Calculated properties

Calculations on rhombohedral In3SiO6 [No. 148] with linear response in PBEsol yield a dimensionless e-ph coupling constant of 0.55. With linear response in r2SCAN, we obtain for rhombohedral V5Ga2C3 [No. 166] a dimensionless e-ph coupling constant of 0.27. Calculations on rhombohedral V3Mo3Si2 [No. 155] with linear response in PBEsol yield a dimensionless e-ph coupling constant of 0.34. Calculations on Y5SiS4 [I4/m] with linear response in r2SCAN yield a dimensionless e-ph coupling constant of 0.35. Calculations on hexagonal ordered Hf0.75Zr0.25N [No. 194] with linear response in r2SCAN yield a dimensionless e-ph coupling constant of 0.622.